First-principles data

SbFeNAs (R3m) / PBE+D3(BJ) (remark: doubtful) / cell volume V (hexagonal axes, Z = 3) 180.5 Å³
Mo (Im-3m) / PBE / cell volume V (2 atoms) 31.51 Å³
lepidocrocite (iron oxyhydroxide) (Cmcm) / r2SCAN+U / cell volume V 140.8 Å³ / number of atoms in the cell 16 / volume per atom 8.800 Å³
Si2ON2 (disilicon dinitride oxide) (C2/c) / r²SCAN / cell volume V (20 atoms) 160.4 Å³
rutile-type iridium oxide / r2SCAN0 / cell volume V 62.70 Å³ / number of formula units Z 2
K2SbAs3Te2 (P-1) / r2SCAN+rVV10 / cell volume V (Z = 2) 521.3 Å³
Pt3Zn5 (Cmmm) / r²SCAN / cell volume V 226.2 Å³ / number of atoms in the cell 16
ZrTi2Be2B2 (Cmmm) / r²SCAN / cell volume V 165.1 Å³ / number of atoms in the cell 14 / volume per atom 11.79 Å³
NaCl-type cesium fluoride / PBEsol / cell volume V (Z = 4) 211.4 Å³
cubic cesium antimonide / PET-OMat-S (machine-learned potential) / cell volume V (16 atoms) 815.6 Å³
NaInS2 (R-3m) / r²SCAN / cell volume V (hexagonal axes) 251.9 Å³ / number of formula units Z 3
SnSi5Ge6 (P-4m2) / PBEsol / cell volume V 269.9 Å³ / number of formula units Z 1 / volume per atom 22.49 Å³